DFT results

Ba₇Ir₆O₁₉ in C2/m, No. 12 was studied in r2SCAN (remark: In frozen waves, with the same functional and other k-points, the mode nearest to the one at 101i cm⁻¹ lies at 73i, so that frequency is doubtful), where its bulk modulus B equals 110 GPa.
Within r2SCAN, La2Bi2O7 in Fd-3m is found to have a bulk modulus B of 136 GPa.